Calculated properties

orthorhombic NiPdTi2Si2 [Pmc2_1, #26] by DFT (PBE) -> volume of the conventional unit cell 169.0 Å³, number of atoms in the cell 12
Rb2Al2O(AsO4)2 [P-1] by r2SCAN meta-GGA -> conventional cell volume 246.6 Å³, number of atoms in the cell 15
orthorhombic PtIrRuW [Pmm2, #25] by DFT (PBE) -> unit cell volume 59.41 Å³, number of atoms in the cell 4
rhombohedral Nb4Si2S8Cl3F3 [R3m, #160] by vdW-DF3-opt2 -> volume of the unit cell (hexagonal axes, 60 atoms) 1270 Å³
U2Co3Ge [P63/mmc] by r2SCAN meta-GGA (remark: doubtful) -> volume of the unit cell 174.4 Å³, number of formula units Z 2
Ti6P [P-31m] by DFT (PBEsol) -> unit cell volume (7 atoms) 119.9 Å³, volume per atom 17.12 Å³
orthorhombic GaMo3Si5 [Fmm2, #42] by r2SCAN meta-GGA -> cell volume V (36 atoms) 491.8 Å³
rhombohedral InCr2As3 [R3m, #160] by r²SCAN+rVV10 -> cell volume V (hexagonal axes) 361.4 Å³, number of formula units Z 3
monoclinic Co4NbTa3P4 [Pm, #6] by DFT (PBEsol) -> volume of the conventional unit cell (12 atoms) 148.5 Å³
RbAg3S2 [C2/m] by r2SCAN meta-GGA -> unit cell volume (Z = 4) 557.5 Å³, volume per atom 23.23 Å³
Cs2LiLuCl6 [Fm-3m] by r2SCAN meta-GGA -> unit-cell volume (40 atoms) 1126 Å³, volume per atom 28.16 Å³
monoclinic ZnMgO2 [C2/m, #12] by rigid-ion Morse (force field) -> volume of the unit cell (32 atoms) 297.2 Å³
rhombohedral Al4C3 by revPBE -> volume of the unit cell (hexagonal axes, 21 atoms) 248.1 Å³, volume per atom 11.81 Å³
orthorhombic AuCuGeSe3 [I222, #23] by r²SCAN+rVV10 -> unit-cell volume 1089 Å³, number of atoms in the cell 48, volume per atom 22.69 Å³
tetragonal NiCo2Ir12 [I4/m, #87] by MACE-MPA-0 (machine-learned potential) -> cell volume 414.5 Å³, number of formula units Z 2
triclinic C6H6BIO2 [P-1, #2] by PET-OMat-S+D3(BJ) (machine-learned potential) -> unit-cell volume 373.6 Å³, number of atoms in the cell 32
trigonal Cu2YbLiP2 [P-3m1, #164] by r2SCAN meta-GGA -> cell volume (6 atoms) 88.41 Å³, volume per atom 14.74 Å³
hexagonal GaScO3 [P6_3cm, #185] by HSE06 hybrid DFT -> volume of the unit cell (30 atoms) 325.8 Å³
orthorhombic WTi3 [Immm, #71] by TM -> cell volume 132.5 Å³, number of atoms in the cell 8
half-Heusler CoHfSb [F-43m, #216] by DFT (PBE) -> conventional cell volume 223.8 Å³, number of atoms in the cell 12, volume per atom 18.65 Å³
orthorhombic GaAlAu4Mg2Ca2 [C222, #21] by PET-OMat-S (machine-learned potential) -> volume of the conventional unit cell 435.8 Å³, number of formula units Z 2
Cs2Rb6H3O [R-3m] by r²SCAN+rVV10 -> volume of the conventional unit cell (hexagonal axes, Z = 3) 1567 Å³
Ga3B3N4P2 [P3m1] by r²SCAN+rVV10 -> volume of the unit cell 132.7 Å³, number of atoms in the cell 12
tetragonal Sn2AgMgSr [I-4m2, #119] by r2SCAN meta-GGA -> unit cell volume 265.3 Å³, number of formula units Z 2